formula, space group, functional, result
TlSrSBr, R3m, r2SCAN+rVV10, "unit cell volume (hexagonal axes, Z = 3) 382.3 Å³"
orthorhombic intermetallic TaW5, Cmmm, HSE06, unit cell volume 193.3 Å³; number of formula units Z 2
Sc5GaTe4, I4/m, r2SCAN+rVV10, unit cell volume (20 atoms) 489.4 Å³
orthorhombic intermetallic Pt4NiCo5, Cmmm, PET-OMat-S (machine-learned potential), unit cell volume (20 atoms) 258.8 Å³; volume per atom 12.94 Å³
orthorhombic intermetallic La3Ag4Au4, Immm, r2SCAN, unit cell volume 517.2 Å³; number of atoms in the cell 22
triclinic C12H11IO4, P-1, r2SCAN+rVV10, unit cell volume (56 atoms) 570.1 Å³; volume per atom 10.18 Å³
hexagonal lead disulfide, P63mc, r2SCAN+D3(BJ), unit cell volume (Z = 2) 145.3 Å³
Cs3Ag3Sb2, R-3m, r2SCAN+SOC, unit cell volume (hexagonal axes) 905.0 Å³; number of atoms in the cell 24
trigonal scandium indium tungsten oxide ScInW2O8, P-3m1, r2SCAN, unit cell volume 215.9 Å³; number of formula units Z 1
Rb4TeSeS4, Cm, SevenNet-l3i5 (machine-learned potential), unit cell volume 681.5 Å³; number of formula units Z 2
rhombohedral Mg5TeSe4, R-3m, r2SCAN, unit cell volume (hexagonal axes) 648.6 Å³; number of formula units Z 3
Pt2GaSe5F, C2/m, r2SCAN+rVV10, unit cell volume 764.3 Å³; number of formula units Z 4; volume per atom 21.23 Å³
tetragonal calcium disilicide, -, PBEsol, unit cell volume (Z = 4) 240.3 Å³
MnNi2Ga, P4/mmm, PBEsol, unit cell volume (4 atoms) 46.85 Å³
monoclinic cesium potassium scandium telluride Cs2KSc3Te6, C2/m, r2SCAN, unit cell volume 846.7 Å³; number of formula units Z 2
trigonal Zn2SeTe, P3m1, r2SCAN, unit cell volume 102.5 Å³; number of formula units Z 1
InBN2, P-4m2, PET-MAD-S 1.6+D3(BJ) (machine-learned potential), unit cell volume 39.44 Å³; number of formula units Z 1
orthorhombic thorium phosphide ThP2, Pnma, r2SCAN+rVV10, unit cell volume (12 atoms) 261.6 Å³
orthorhombic strontium indium nitride Sr2In3N2, Cmcm, r2SCAN, unit cell volume 2944 Å³; number of formula units Z 20; volume per atom 21.03 Å³
monoclinic intermetallic Zr2CoGa, P21/m, PBEsol, unit cell volume (Z = 2) 139.7 Å³
rhombohedral magnesium aluminum sulfide Mg3Al2S6, R3, r2SCAN+rVV10, "unit cell volume (hexagonal axes, 33 atoms) 749.8 Å³"
cubic Tl2MoSiF6, Fm-3m, HSE06, unit cell volume 757.2 Å³; number of atoms in the cell 40
monoclinic rubidium neodymium protactinium sulfide Rb2Nd2PaS6, C2/m, r2SCAN+rVV10, unit cell volume (22 atoms) 686.0 Å³
altaite (lead monotelluride), -, LDA, unit cell volume 257.8 Å³; number of atoms in the cell 8; volume per atom 32.22 Å³